Computed values

Task: estimate the r2SCAN result for BaAuAl2Sn in I4mm, No. 107.
Answer: mean interband ε2 from 800 to 2500 nm 30

Task: estimate the r2SCAN result for ZrMnNi6 in P4/mmm, No. 123.
Answer: mean interband ε2 from 800 to 2500 nm 38